orthorhombic SnGe2Si5 (space group Pmm2); r²SCAN0+SOC; cell volume 176.5 Å³; number of formula units Z 1
wurtzite ZnS (space group P6_3mc); AM05; conventional cell volume (Z = 2) 77.57 Å³
rhombohedral LaAlF6 (space group R-3); r2SCAN meta-GGA; unit cell volume (hexagonal axes, 24 atoms) 272.6 Å³
orthorhombic VMo3P4 (space group Pmm2); PET-MAD-S 1.6 (machine-learned potential); unit cell volume 113.0 Å³; number of formula units Z 1